Calculated properties

PbMgCd2TeSSe2 (P1) by r²SCAN => mean Mg–neighbor distance (4 nearest neighbors) 2.612 Å
trigonal CsY(SeO$_{4}$)$_{2}$ (No. 164), O vacancy by HSE06 (remark: further charges may be stable; The perfect crystal gains by a distortion that a defect or a carrier set off in another calculation, so it is probably unstable at 0 K, and these numbers are for the undistorted form) => transition level ε(+/0) measured from the VBM 0.95 eV, transition level ε(+/0) measured down from the CBM 5.21 eV
triclinic Mg$_{2}$FeTeO$_{6}$ (No. 1) by r2SCAN+U => average atomic basin volume of magnesium from Bader analysis 4.7 Å³, average atomic basin volume of iron from Bader analysis 9.8 Å³, average atomic basin volume of tellurium from Bader analysis 8.6 Å³, average atomic basin volume of oxygen from Bader analysis 13.4 Å³
trigonal YAgTe$_{2}$ (No. 164) by r²SCAN => length of lattice vector a 4.357 Å, lattice constant c 7.032 Å, crystallographic density D$_{x}$ 6.492 g cm⁻³, mean distance to the closest neighbouring atom 3.058 Å [measured: YAgTe2 (trigonal, CuScS2 type, P3m1): density 6.6 g/cm³ (X-ray)]
monoclinic Cu$_{5}$Ge (No. 12) by BEEF-vdW => formation enthalpy 0.0 eV per atom
trigonal Hf$_{3}$PtCu$_{2}$ (No. 164) by r²SCAN (remark: metallic, and in good metals electrons carry most of the heat) => K/μ 4.45, longitudinal wave speed c$_{L}$ 3.75 km s⁻¹, sound velocity v$_{T}$ (shear mode) 1.56 km s⁻¹, average elastic wave velocity v$_{m}$ 1.76 km s⁻¹, T$_{D}$ 203 K, minimum lattice thermal conductivity κ$_{min}$ 0.57 W m⁻¹ K⁻¹
orthorhombic FeCoAlB$_{2}$ (No. 38) by r²SCAN => g(E$_{F}$) 0.43 per eV per atom
orthorhombic Ca$_{2}$MgAs$_{2}$ (No. 36), Al atom occupying a Mg lattice site by HSE06 => transition level ε(+/0) measured from the VBM 1.87 eV, transition level ε(+/0) measured down from the CBM 0.02 eV
monoclinic Ti$_{6}$CN$_{5}$(131) slab (No. 12) by r²SCAN => vacuum work function 2.9 eV
trigonal Sr$_{2}$CaTe$_{3}$ (No. 164) by r2SCAN+rVV10 => energy separation ΔE to the next valence band 0.00 eV
orthorhombic Sr$_{5}$Ge$_{2}$P$_{6}$ (No. 55) by r2SCAN+rVV10 => average atomic basin volume of strontium from Bader analysis 19.1 Å³, average atomic basin volume of germanium from Bader analysis 17.9 Å³, average atomic basin volume of phosphorus from Bader analysis 32.9 Å³
monoclinic Mg$_{12}$Cd$_{2}$Zn$_{4}$Ni$_{3}$O$_{21}$ (No. 8) by r2SCAN+U (remark: the magnetic order is undecided) => maximum local moment m$_{max}$ 1.68 μB, J$_{s}$ 0.17 T, energy gain of the FM state over the most stable alternative spin configuration 0.0 meV per magnetic atom